Calculated properties

compound & symmetry & theory & remark & result \\
\hline
CaCu$_8$P$_4$ & I4/m & r2SCAN & elastically unstable & elastic constant (C16) -11.9 GPa \\
BaY$_2$TiN$_4$ & Cmcm & r2SCAN & - & elastic constant (C11) 244 GPa; elastic constant (C12) 71.8 GPa; elastic constant (C13) 81.9 GPa; elastic constant (C22) 254 GPa; elastic constant (C23) 64.9 GPa; elastic constant (C33) 246 GPa \\
PtB & P$\bar{1}$ & r2SCAN & - & elastic constant (C44) 146 GPa; elastic constant (C55) 88.2 GPa; elastic constant (C66) 115 GPa; elastic constant (C14) -27.3 GPa; elastic constant (C15) -15.2 GPa; elastic constant (C16) 23.4 GPa \\
V$_3$Rh$_2$Ir & Cmmm & r2SCAN & - & elastic constant (C11) 317 GPa; elastic constant (C12) 196 GPa; elastic constant (C13) 183 GPa; elastic constant (C22) 296 GPa; elastic constant (C23) 175 GPa; elastic constant (C33) 394 GPa \\
CrO$_3$ & P2$_1$/c & r2SCAN+rVV10 & - & elastic constant (C11) 27.2 GPa; elastic constant (C12) 8.7 GPa; elastic constant (C13) 10.4 GPa; elastic constant (C22) 16.6 GPa; elastic constant (C23) 4.4 GPa; elastic constant (C33) 24.6 GPa \\
V$_2$Fe$_3$Zn & P4/mmm & r2SCAN & - & elastic constant (C11) 213 GPa; elastic constant (C12) 77.9 GPa; elastic constant (C13) 88.5 GPa; elastic constant (C33) 244 GPa; elastic constant (C44) 81.5 GPa; elastic constant (C66) 132 GPa \\
Y$_3$Pt$_2$Si$_4$ & C2/m & r2SCAN & - & elastic constant (C11) 178 GPa; elastic constant (C12) 92.3 GPa; elastic constant (C13) 73.6 GPa; elastic constant (C22) 214 GPa; elastic constant (C23) 96.6 GPa; elastic constant (C33) 192 GPa \\
K$_2$NaGaAs$_2$ & Ibam & r2SCAN+rVV10 & - & elastic constant (C11) 42.3 GPa; elastic constant (C12) 17.4 GPa; elastic constant (C13) 10.5 GPa; elastic constant (C22) 44.0 GPa; elastic constant (C23) 16.9 GPa; elastic constant (C33) 58.1 GPa \\